Computed values

According to HSE06, the barium magnesium zinc nitride Ba2MgZnN (P4/mmm, no. 123) has a lowest optical phonon at the zone centre (negative if imaginary) of 35.75 cm⁻¹.
At the PET-OMat-S (machine-learned potential) level, intermetallic NiCuIn4 (I422, no. 97) shows a lowest optical phonon at the zone centre (negative if imaginary) of 71.53 cm⁻¹.
According to r²SCAN+D3(BJ), LuScTe2BrCl (Pmm2, no. 25) has a lowest optical phonon at the zone centre (negative if imaginary) of 51.37 cm⁻¹.
At the r²SCAN+rVV10 level, GeBi2S4 (R-3m) (at 1.5 GPa) shows a lowest optical phonon at the zone centre (negative if imaginary) of -28.45 cm⁻¹.
According to PET-OMAD-S (machine-learned potential), Ba2MgSe2Cl2 (I4/mmm, no. 139) has a lowest optical phonon at the zone centre (negative if imaginary) of -30.14 cm⁻¹.
According to r²SCAN+D3(BJ), ordered NbS0.75Se1.25 (P3m1, no. 156) (uniaxial strain ∥ [1-100]: -2.4%) has a lowest optical phonon at the zone centre (negative if imaginary) of 11.38 cm⁻¹.
According to PBEsol, BaSr3Zn2 (P4mm) has a lowest optical phonon at the zone centre (negative if imaginary) of 32.57 cm⁻¹, a resistivity from phonons at 300 K (in the basal plane) of 31.65 μΩ cm, a resistivity from phonons at 300 K (along c) of 50.55 μΩ cm, an electron-phonon coupling constant λ of 0.315 and an electrons' mean free path at 300 K of 6.437 nm.
At the HSE06 level, intermetallic NbCr7 (I4/mmm, no. 139) shows a lowest optical phonon at the zone centre (negative if imaginary) of 166.6 cm⁻¹.
According to PET-OMAD-S (machine-learned potential), the titanium nitride Ti6N (P-31m, no. 162) has a lowest optical phonon at the zone centre (negative if imaginary) of 150.9 cm⁻¹.
According to HSE06, Ba2RuRhSi2 (P-4m2) (remark: doubtful: it relaxed to a cell whose proportions differ from the given one's by over 8%) has a lowest optical phonon at the zone centre (negative if imaginary) of 62.56 cm⁻¹.
According to r²SCAN, intermetallic ZrAuLi (I4mm, no. 107) has a lowest optical phonon at the zone centre (negative if imaginary) of 106.3 cm⁻¹.
At the SevenNet-0 (machine-learned potential) level, the potassium gallium hydride K2GaH5 (P4/mmm, no. 123) shows a lowest optical phonon at the zone centre (negative if imaginary) of 80.88 cm⁻¹.
According to r²SCAN, intermetallic LaCu2Ga3 (P6/mmm, no. 191) ((10-10) in-plane biaxial strain of -0.8%) has a lowest optical phonon at the zone centre (negative if imaginary) of 88.47 cm⁻¹.
According to r²SCAN, GaY2ScN4 (Cm) has a lowest optical phonon at the zone centre (negative if imaginary) of 22.13 cm⁻¹, a mean electronic relative permittivity of 8.235 and a long-wavelength refractive index (mean over directions) of 2.870.
According to MACE-MPA-0 (machine-learned potential), Cu2SiSeTe2 (Cmc2_1, no. 36) has a lowest optical phonon at the zone centre (negative if imaginary) of 42.04 cm⁻¹.
According to SevenNet-0 (machine-learned potential), Fe3Se3S (R-3m, no. 166) has a lowest optical phonon at the zone centre (negative if imaginary) of 32.87 cm⁻¹.